With r2SCAN, we obtain for cubic dicobalt phosphide (Co2P) [Fm-3m] (remark: metallic, and in good metals electrons carry most of the heat) a B/G ratio of 1.95, a longitudinal wave speed cL of 7.44 km s⁻¹, a shear wave velocity of 4.10 km s⁻¹, a mean acoustic wave velocity of 4.57 km s⁻¹, a Debye temperature (ΘD) of 610 K and a minimal lattice thermal conductivity (k_min) of 1.7 W m-1 K-1.

Calculations on CoTaTe4 [Pmn21] with r2SCAN+rVV10 (remark: metallic, and in good metals electrons carry most of the heat) yield a B/G ratio of 1.72, a longitudinal wave speed cL of 2.84 km s⁻¹, a shear wave velocity of 1.63 km s⁻¹, a mean acoustic wave velocity of 1.81 km s⁻¹, a Debye temperature (ΘD) of 183 K and a minimal lattice thermal conductivity (k_min) of 0.39 W m-1 K-1.